crystal & space group & case & experiment & method & result \\
\hline
ZnSe & P3m1 & - & ZnSe (F-43m): refractive index 2.61 (at 600 nm); ZnSe (cubic, F-43m): electronic permittivity 5.9 & r2SCAN & lowest optical phonon frequency at Γ (imaginary shown as negative) 26.06 cm-1; average ε∞ 6.351; zero-frequency electronic refractive index (directional average) 2.520 \\
trigonal Ga3AlAs2Sb2 & P3m1, No. 156 & ε_biax = -1% in the (11-20) plane & - & r2SCAN & lowest optical phonon frequency at Γ (imaginary shown as negative) 38.47 cm-1 \\
YNaSTe & R3m & on the lattice of YInSTe & - & PET-MAD-S 1.6 (machine-learned potential) & lowest optical phonon frequency at Γ (imaginary shown as negative) 68.89 cm-1 \\
hexagonal LuTe & P-6m2, No. 187 & lattice fixed to that of ZrTe & - & PBEsol & lowest optical phonon frequency at Γ (imaginary shown as negative) 168.4 cm-1 \\
tetragonal NbNi8 & I4/mmm, No. 139 & - & - & MACE-MPA-0 (machine-learned potential) & lowest optical phonon frequency at Γ (imaginary shown as negative) 141.1 cm-1 \\
tetragonal Ba2AgAu4Sb3 & P-4m2, No. 115 & - & - & r2SCAN & lowest optical phonon frequency at Γ (imaginary shown as negative) -31.17 cm-1 \\
triclinic C18H10Cl2 & P-1, No. 2 & external pressure of 4 GPa & - & rVV10 & lowest optical phonon frequency at Γ (imaginary shown as negative) 31.83 cm-1 \\
tetragonal TaAgZnIn & P4mm, No. 99 & lattice fixed to that of ZrAgZnIn & - & r2SCAN & lowest optical phonon frequency at Γ (imaginary shown as negative) 61.85 cm-1 \\
hexagonal AuZn5 & P-62m, No. 189 & external pressure of 10 GPa & - & HSE06 & lowest optical phonon frequency at Γ (imaginary shown as negative) 104.2 cm-1 \\
tetragonal Lu3Ni2Au & P4/mmm, No. 123 & - & - & r2SCAN & lowest optical phonon frequency at Γ (imaginary shown as negative) 63.33 cm-1 \\
trigonal K2LiIrH6 & P-3m1, No. 164 & - & - & LDA+SOC & lowest optical phonon frequency at Γ (imaginary shown as negative) 82.01 cm-1 \\
KBiSSe & R3m & - & - & r2SCAN & lowest optical phonon frequency at Γ (imaginary shown as negative) 58.96 cm-1; isotropic average of the lattice thermal conductivity tensor at 300 K 1.523 W m-1 K-1; lattice thermal conductivity perpendicular to the c axis at 300 K 1.764 W m-1 K-1; lattice contribution to the c-axis thermal conductivity at 300 K 1.041 W m-1 K-1; directionally averaged lattice thermal conductivity at 300 K without isotope scattering 1.526 W m-1 K-1 \\
monoclinic CuV2Te4 & C2/m, No. 12 & - & - & MACE-MPA-0 (machine-learned potential) & lowest optical phonon frequency at Γ (imaginary shown as negative) 47.57 cm-1 \\
monoclinic Sn2STeSe2 & Cm, No. 8 & - & - & HSE06+D3(BJ) & lowest optical phonon frequency at Γ (imaginary shown as negative) 44.86 cm-1 \\
Ra2SrWO6 & C2/m & - & - & PET-MAD-S 1.6 (machine-learned potential) & lowest optical phonon frequency at Γ (imaginary shown as negative) -31.83 cm-1 \\
rhombohedral Cd3HgTe4 & R3m, No. 160 & external pressure of 1 GPa & - & r2SCAN & lowest optical phonon frequency at Γ (imaginary shown as negative) 18.64 cm-1 \\
NiPt2Au9 & C2/m & +1.5% biaxial strain in the (001) plane & - & PET-OMat-S (machine-learned potential) & lowest optical phonon frequency at Γ (imaginary shown as negative) 41.77 cm-1 \\
GaSeS & Pmna & - & - & r2SCAN & lowest optical phonon frequency at Γ (imaginary shown as negative) 47.52 cm-1; isotropic average of the lattice thermal conductivity tensor at 300 K 2.517 W m-1 K-1; directionally averaged lattice thermal conductivity at 300 K without isotope scattering 2.541 W m-1 K-1 \\
Ti2N & P-31m & - & - & PBEsol & lowest optical phonon frequency at Γ (imaginary shown as negative) 174.7 cm-1; phonon-limited in-plane resistivity ρab at 300 K 93.72 μΩ cm; phonon-limited electrical resistivity ρc at 300 K 82.03 μΩ cm; total EPC strength λ 0.513; 300 K electron mean free path 2.262 nm \\
GePb2Te3 & P-3m1 & - & - & r2SCAN & lowest optical phonon frequency at Γ (imaginary shown as negative) -54.36 cm-1 \\
CdRhNiTl & F-43m & - & - & MACE-MPA-0 (machine-learned potential) & lowest optical phonon frequency at Γ (imaginary shown as negative) 110.2 cm-1 \\
trigonal In2CF2 & P-3m1, No. 164 & - & - & PBEsol & lowest optical phonon frequency at Γ (imaginary shown as negative) 112.8 cm-1 \\
tetragonal KRb3Ag4Se4 & I4mm, No. 107 & - & - & r2SCAN & lowest optical phonon frequency at Γ (imaginary shown as negative) 29.98 cm-1 \\
monoclinic TaMo5 & C2/m, No. 12 & - & - & PBEsol & lowest optical phonon frequency at Γ (imaginary shown as negative) 155.4 cm-1; total EPC strength λ 0.304; 300 K electron mean free path 15.76 nm \\